r2SCAN with HSE06 band edges gives a vacant oxygen site in MgZnO2 (R-3m, no. 166) (in the growth limit that most favours this defect) (remark: further charges may be stable) a formation energy with Fermi level at valence band top (charge +2) of -3.26 eV, a formation energy with Fermi level at valence band top (charge +1) of -0.59 eV and a formation energy with Fermi level at valence band top (charge 0) of 2.33 eV. r²SCAN gives CuAgSn4 (C2/c, no. 15) a colour CIELAB (L*) of 91, a colour CIELAB (a*) of 0.00, a colour CIELAB (b*) of 2 and a colour CIELAB (C*) of 2. revPBE0 predicts that CdZn3S3Te (Cm, no. 8) (+3% axial strain along [100] at fixed cross-section) has a lowest optical phonon at the zone centre (negative if imaginary) of 41.79 cm⁻¹. r²SCAN predicts that HfIrPtAu (Pmmm, no. 47) has a density of states within about 0.2 eV of the Fermi level of 0.108 states/eV per atom. HSE predicts that a (101) slab of Sr5Ca (P4/mmm, no. 123) (13.2 Å thick layer) has a work function of 2.5 eV. r2SCAN+rVV10 predicts that C14H14MoO6 (P-1, no. 2) has a distance to the next valence band of 0.00 eV. r2SCAN shifted to the HSE06 gap gives Bi2InRhO6 (P21/c, no. 14) a refractive index at long wavelengths of 2.56, an electronic permittivity of 6.54, a refractive index at 589 nm of 2.77, a birefringence at long wavelengths of 0.128, a birefringence at 589 nm of 0.216 and an onset of direct absorption at 1 per μm of 2.30 eV. r2SCAN+U gives Cu2FeI4 (I-42m, no. 121) a magnetic moment of 0.0 μB/atom. rVV10 gives Na2TcI6 (R-3) a bulk modulus of 19 GPa. r2SCAN+U+rVV10 predicts that Na5TiCl8 (Cmmm, no. 65) has a hole mass (along b) of 5.8 m_e and a hole mass (along a) of 13 m_e. r²SCAN gives Er2Zn(SO4)2(TeO3)2 (P-1) a bulk over shear modulus of 1.60, a longitudinal sound speed of 4.20 km/s, a transverse sound speed of 2.45 km/s, a mean sound speed of 2.72 km/s, a Debye temperature of 341 K and a minimum lattice thermal conductivity of 0.90 W/(m K). r²SCAN gives Cd3BeSeTe3 (Pmm2) a lowest optical phonon at the zone centre (negative if imaginary) of 37.05 cm⁻¹. TPSS predicts that neutral sulfur on the palladium site in PdSnS (P213, no. 198) (24-atom supercell, elemental reference states) has a formation energy of 1.0 eV. r²SCAN gives Ru2GaAl (P4/mmm, no. 123) an interband ε2 (0.5 eV) of 27, an interband ε2 (0.75 eV) of 7.9, an interband ε2 (1 eV) of 4.2, an interband ε2 (1.25 eV) of 2.3, an interband ε2 (1.5 eV) of 1.5 and an interband ε2 (2 eV) of 2.9. HSE06 + spin-orbit coupling predicts that conduction electrons in GdFeO3-type BiRhO3 has a highest power factor over relaxation time (with a coefficient of at least 100 microvolt per K, 300 K) of 11 ×10¹⁰ W/(m K² s). r2SCAN+rVV10 gives Ba4In2Te2Se5 (P4/mbm) a mean Bader charge (Ba) of 1.45 e, a mean Bader charge (In) of 0.97 e, a mean Bader charge (Te) of -0.82 e and a mean Bader charge (Se) of -1.22 e. HSE06 + spin-orbit coupling gives valence-band holes in Hf2Pt2InSb (I-42d, no. 122) a highest power factor over relaxation time (300 K) of 7.9 ×10¹⁰ W/(m K² s), a highest power factor over relaxation time (600 K) of 21 ×10¹⁰ W/(m K² s) and a highest power factor over relaxation time (900 K) of 33 ×10¹⁰ W/(m K² s). r²SCAN predicts that NbSe4 (C2/c, no. 15) (remark: doubtful: the cell's symmetry or starting geometry may have kept it from a lower structure) has a density of states within about 0.4 eV of the Fermi level of 0.250 states/eV per atom. r²SCAN predicts that ScTaSi2O8 (I-4m2, no. 119) (at a temperature of 300 K) has a lattice thermal conductivity of 15 W/(m K), an isotopically pure lattice thermal conductivity of 16 W/(m K), a lattice thermal conductivity in 100 nm grains of 9.3 W/(m K), a lattice thermal diffusivity of 5.9 mm²/s, an isochoric heat capacity of 2.63 MJ/(m³ K) and a heat capacity weighted anharmonic linewidth percent of frequency of 1.0. MS0 gives TiSi2C3 (P3m1, no. 156) (remark: doubtful) a hole mass (harmonic mean over directions) of 0.827 m_e. r²SCAN predicts that La2AgIrO6 (R-3, no. 148) has an elastic constant (C15) of -18.6 GPa. GGA-PBEsol gives LuCoAl4 (Cmcm) a formation energy of -0.5 eV/atom. r2SCAN with HSE06's shift predicts that a-GeO2–Nb2O5–Bi2O3 (85.7 mol% GeO2, 10.3 mol% Nb2O5, 4 mol% Bi2O3) (remark: a learned potential made the glass) has a calculated Tauc gap of 4.584 eV and a refractive index at 633 nm of 1.791. r²SCAN predicts that Mg3Ir2CuIn3 (P-62m, no. 189) has a resistivity times mean free path along worst axis of 14.5 ×10⁻¹⁶ Ω m².